Computed values

Sr₂TaN₃ (C2/c, no. 15), tantalum vacancy (V_Ta) | r2SCAN with HSE06 band edges | E(4−/5−) - E_VBM: 2.83 eV | E_CBM - E(4−/5−): 0.69 eV
Sc₆SnP₂S₃ (C2/m, no. 12) | r²SCAN | electric field gradient Vzz at Sn: 10.8 ×10²¹ V/m² | Sn-site field-gradient asymmetry parameter: 0.34 | electric field gradient Vzz at P: 0.35 ×10²¹ V/m² | P-site field-gradient asymmetry parameter: 0.26
ZrGa₆ (Fm-3m, no. 225) | r²SCAN | calculated energy gap: 0.00 eV
Mg₃PtAl₃Si₂ (P-62m, no. 189) | r²SCAN | DOS(EF) (with SOC): 0.19 per eV per atom | E_coh with spin-orbit coupling: 3.81 eV per atom
Ba2OF2 (Ibam) | r²SCAN | Ba 5p electron count per atom (filled states): 5.9 | occupied Ba 5p band centre relative to the VBM: -10.59 eV | O 2p electron count per atom (filled states): 5.5 | occupied O 2p band centre relative to the VBM: -0.25 eV | F 2p electron count per atom (filled states): 5.8 | occupied F 2p band centre relative to the VBM: -3.29 eV
RbAgTl2BrCl3 (Pm) | PET-OMAD-S (machine-learned potential) | lowest zone-center optical phonon frequency (negative if imaginary): 23.71 cm-1
LaAg₂Pt₃ (Cmmm, no. 65) | GGA-PBEsol | bulk modulus B: 145 GPa
FePaV₂O₆ (P1, no. 1) | r2SCAN+U shifted to the HSE06 gap | refractive index extrapolated to infinite wavelength: 2.42 | ε∞: 5.88 | n at 589 nm: 2.38 | long-wavelength birefringence: 0.221 | birefringence value (Δn) at λ = 589 nm: 0.447 | direct absorption onset at α = 1 μm⁻¹: 1.85 eV
CdZnGe₂As₄ (I-4, no. 82) | HSE06+SOC | undoped a-axis Seebeck coefficient at 600 K: -433 uV/K | undoped a-axis Seebeck coefficient at 900 K: -282 uV/K | intrinsic Seebeck coefficient along the c axis at 600 K: -423 uV/K | intrinsic Seebeck coefficient along the c axis at 900 K: -270 uV/K
La₈SiAs₅ (I-4, no. 82) | r2SCAN+rVV10 | shear modulus μ: 32.8 GPa | modulus of elasticity: 84.4 GPa | Poisson's coefficient ν: 0.29 | ρ: 6.46 g/cm3 | hydrostatic bulk modulus: 65.9 GPa | universal anisotropy factor AU: 0.19
Hf2SbAs (R3m) | r²SCAN | resistivity × MFP, worst axis: 391 ×10⁻¹⁶ Ω m²
Y₃Pd₂Ge₃ (Cmcm, no. 63) | r²SCAN | Y 4d projected DOS at the Fermi level (states/eV per Y atom): 0.36 | Pd 4d projected DOS at the Fermi level (states/eV per Pd atom): 0.15 | Ge 4s projected DOS at the Fermi level (states/eV per Ge atom): 0.012 | Ge 4p projected DOS at the Fermi level (states/eV per Ge atom): 0.21
La₂MnCuAs₂O₂ (P-4m2, no. 115) | r²SCAN | La 5d projected DOS at the Fermi level (states/eV per La atom): 0.072 | La 4f projected DOS at the Fermi level (states/eV per La atom): 0.030 | Mn 3d projected DOS at the Fermi level (states/eV per Mn atom): 0.25 | Cu 3d projected DOS at the Fermi level (states/eV per Cu atom): 0.19 | As 4s projected DOS at the Fermi level (states/eV per As atom): 0.011 | As 4p projected DOS at the Fermi level (states/eV per As atom): 0.52
LiPbP₃O₉ (P-1, no. 2) | r2SCAN+SOC | valence-band spin-splitting energy: 0.00 meV | valence-band linear Rashba/Dresselhaus spin-splitting coefficient: 0.00 eV Å | conduction-band spin splitting Δc: 0.00 meV | spin-splitting strength α in the conduction band: 0.00 eV Å
BaCuZn₃ (Cmcm, no. 63) | r²SCAN | ΔEf: -0.13 eV per atom
C₁₆H₁₄CoN₂O₅ (P-1, no. 2) | r2SCAN+rVV10 | electron effective mass along the a axis: 2.9 m_0
Bi₂SeS₂ (Immm, no. 71) | r2SCAN+rVV10 | Pugh's ductility index (B/G): 2.75 | speed of sound (longitudinal): 3.12 km/s | transverse wave speed cT: 1.54 km/s | vm: 1.73 km/s | Debye temperature TD: 167 K | minimum phonon thermal conductivity: 0.36 W/mK
CaMg3O4 (Cmmm), electrons | HSE06+SOC | thermopower at 600 K for a doping level of 1e+18 cm⁻³: -450 uV/K | thermopower at 600 K for a doping level of 1e+19 cm⁻³: -257 uV/K | thermopower at 600 K for a doping level of 1e+20 cm⁻³: -95 uV/K
La₄PtAsTe₂ (P2/m, no. 10) | r2SCAN+rVV10 | Te 5p projected DOS at the Fermi level (states/eV per Te atom): 0.084
Hg2MgSTe2 (I-4m2), -0.5% biaxial strain in the (110) plane | HSE | volume: 31.4 Å³/atom
FrPdH (Cmcm, no. 63) | GGA-PBEsol | bulk modulus B: 20 GPa
Pd₆Sn₂Ge (P-6, no. 174) | the RPA on a reaction (on r2SCAN's orbitals) | energy released on reaction with solid S (RPA): 0.40 eV per S atom
AgZr₂F₁₁ (Ibam, no. 72) | r²SCAN | hole effective mass along [001]: 21 m_0 | hole effective mass along the b axis: 32 m_0
Al₂O₃(01−12) (corundum structure)/Pd(001) interface | r2SCAN+rVV10 (remark: this method failed a lab check: a work of adhesion's change between two substrates) | interfacial cleavage energy: 1.49 J/m2 | interfacial work of adhesion (bounded above by 2γ of the metal): 1.49 J/m2 | contact angle (CA): 107 deg [observed: Pd on Al2O3 (α): work of adhesion = 1 J/m² ((0001) face, liquid metal, in He, sessile drop contact angle)]
Ag2SiF6 (C2/m) | r²SCAN | ΔE_hull: 0.0 meV per atom | cohesion energy: 4.21 eV per atom | ρ: 5.09 g/cm3
orthorhombic SiS₂(010) on a tetragonal BaTiO₃(100) substrate | r2SCAN+rVV10 | work of separation (WoS): 0.441 J/m2 | minimum distance across the interface d_min: 2.79 angstrom | interface dipole Δ: -1.04 eV
Cs₂Ag₂ThS₄ (C2/m, no. 12) | GGA-PBEsol | bulk modulus B: 38 GPa
Bi₂Sn₂Se₅ (P-3m1, no. 164), holes in the valence band | r2SCAN+SOC (remark: The undoped crystal's own electrons and holes change the coefficient by 10 μV/K or more up to 10¹⁹ per cm³ at 300 K, up to 10²⁰ at 600 K and up to 10²⁰ at 900 K, and the second set's often at heavier doping and lower temperature too. Those values hang on the gap, and on giving electrons and holes the same relaxation time. r2SCAN usually makes a gap too narrow. HSE06 gives these bands a gap of 0.14 eV) | thermopower at 900 K for a doping level of 1e+18 cm⁻³: 91 uV/K | thermopower at 900 K for a doping level of 1e+19 cm⁻³: 101 uV/K | thermopower at 900 K for a doping level of 1e+20 cm⁻³: 170 uV/K | thermopower at 900 K for a doping level of 1e+21 cm⁻³: 118 uV/K
BaPdCdGa (R3m, no. 160), -2% uniaxial strain along [0001] | HSE | volume: 26.6 Å³/atom
Li₄InAsO₆ (C2, no. 5), chromium atom occupying a lithium lattice site (Cr_Li), site 2a at 0 0.67 0, in the growth that favours it most | r2SCAN with HSE06 band edges | midgap formation energy: 0.66 eV
TiW2Rh9 (P4/mmm) | r²SCAN (remark: metallic, and in good metals electrons carry most of the heat) | Pugh's ductility index (B/G): 1.70 | speed of sound (longitudinal): 6.22 km/s | transverse wave speed cT: 3.57 km/s | vm: 3.96 km/s | Debye temperature TD: 489 K | minimum phonon thermal conductivity: 1.3 W/mK
SbGaO₂Se (P4mm, no. 99) | GGA-PBEsol | n at 193 nm: 1.613 | imaginary part of the refractive index at 193 nm: 2.045 | directionally averaged long-wavelength refractive index: 3.039